DFT-r2SCAN gives RhPd5Pt4 [C2/m] a Rh local moment of 1.21 μ_B.

r2SCAN+rVV10 gives Ag2HgSiSe4 [I-42m] an in-plane (ab) electron effective mass of 0.080 m_0 and an electron effective mass along the c axis of 0.13 m_0.